| formula | symmetry | functional | computed band gap [eV] |
|---|---|---|---|
| RbNaCa2AsSb | No. 99 | QSGW | 2.22 |